Computed values

Calculations on Al8NAs4Sb3 in P3m1, #156 with DFT (PBEsol) yield a conventional cell volume of 375.7 Å³ and a number of atoms in the cell of 16.
With optPBE-vdW, we obtain for In2Al4Sb3As3 in P3m1, #156 a conventional cell volume of 348.0 Å³, a number of atoms in the cell of 12 and a volume per atom of 29.00 Å³.
With rev-vdW-DF2, we obtain for PtPdSe2S2 in Pc a volume of the conventional unit cell (Z = 2) of 252.7 Å³.
Calculations on V2GaC MAX phase with DFT (LDA) yield a conventional cell volume of 91.20 Å³ and a number of formula units Z of 2.
With PBE+U, we obtain for Pb3FeTa2O9 in Cm, #8 a unit cell volume (Z = 2) of 422.4 Å³ and a volume per atom of 14.08 Å³.
Calculations on NaBaSr3Ta3O12 in R-3m, #166 with DFT (PBEsol) yield a conventional cell volume (hexagonal axes) of 807.6 Å³ and a number of atoms in the cell of 60.
Calculations on CaBr2 in Fm-3m, #225 with hybrid DFT (HSE06) yield a cell volume V of 364.9 Å³ and a number of atoms in the cell of 12.
Calculations on RbNaZn2P2 in P-3m1 with DFT (r2SCAN) yield a unit cell volume of 136.7 Å³ and a number of formula units Z of 1.
Calculations on Ga3NPAs in P3m1, #156 with DFT (PBEsol) yield a unit cell volume (Z = 1) of 109.2 Å³ and a volume per atom of 18.20 Å³.
With PBEsol+D3, we obtain for pyrite-type SnO2 in Pa-3 a unit cell volume (Z = 4) of 136.3 Å³.
With MACE-MPA-0 (machine-learned potential), we obtain for ω-Ti a cell volume V (3 atoms) of 51.01 Å³.
With MACE-MPA-0 (machine-learned potential), we obtain for Mg2Ge2Se3Te3 in Cm, #8 a cell volume V of 556.8 Å³, a number of formula units Z of 2 and a volume per atom of 27.84 Å³.
Calculations on PbSnS2 in Amm2 with r2SCAN+rVV10 yield a conventional cell volume (8 atoms) of 197.9 Å³.
Calculations on YMn3Ni2 in Cmmm with DFT (r2SCAN) yield a volume of the conventional unit cell (Z = 2) of 187.9 Å³.
Calculations on Cd4Zn2Se2Te3S in P1, #1 with DFT (r2SCAN) yield a volume of the conventional unit cell (12 atoms) of 347.1 Å³.
With DFT (r2SCAN), we obtain for Sn2GeSi in I-42d, #122 a cell volume V of 447.2 Å³ and a number of formula units Z of 4.
With PET-OMAD-S (machine-learned potential), we obtain for AlBP2 in Cm, #8 a volume of the unit cell (Z = 4) of 276.1 Å³.
Calculations on C16H10F4I2N6O2 in P-1, #2 with r2SCAN+rVV10 yield a unit cell volume of 458.4 Å³ and a number of formula units Z of 1.
Calculations on Ti3Ta2AlC2 in P3m1, #156 with DFT (r2SCAN) yield a volume of the unit cell (8 atoms) of 114.8 Å³.
Calculations on Ti4SiC in Imma, #74 with DFT (PBEsol) yield a unit-cell volume of 364.7 Å³ and a number of formula units Z of 4.
With hybrid DFT (HSE06), we obtain for Na2HgSnSe4 in I-4, #82 a cell volume V of 499.5 Å³, a number of atoms in the cell of 16 and a volume per atom of 31.22 Å³.
Calculations on YZn2 in P-62m, #189 with r2SCAN+SOC yield a volume of the conventional unit cell of 176.5 Å³ and a number of atoms in the cell of 9.
With DFT (PBEsol), we obtain for CsCl-type MgRh in Pm-3m a conventional cell volume of 29.32 Å³, a number of formula units Z of 1 and a volume per atom of 14.66 Å³.
With r2SCAN+rVV10, we obtain for La4Bi3Te in Cmmm, #65 a unit cell volume (Z = 2) of 571.2 Å³ and a volume per atom of 35.70 Å³.